Calculated properties

HfTiSnO₆ in No. 102 was studied in DFT-r2SCAN, where its mean Hf on-site force constant equals 336 N/m, its mean Ti on-site force constant equals 293 N/m, its mean Sn on-site force constant equals 401 N/m and its mean O on-site force constant equals 216 N/m.